First-principles data

Compound & Symmetry & Method & Result \\
\hline
tetragonal Cd5STe4 & I-4, tetragonal & AM05 & volume of the unit cell 641.3 Å³; number of formula units Z 2 \\
Hf2V5Ni3 & Pmma & DFT (r2SCAN) & unit cell volume (Z = 6) 844.2 Å³; volume per atom 14.07 Å³ \\
rhombohedral nickel(II) stannate (NiSnO3) & R-3, rhombohedral & MACE-MPA-0 (machine-learned potential) & unit cell volume (hexagonal axes) 344.6 Å³; number of atoms in the cell 30 \\
rhombohedral In3Al2P5 & R3m, rhombohedral & PET-OMAD-S (machine-learned potential) & volume of the unit cell (hexagonal axes, 30 atoms) 699.9 Å³ \\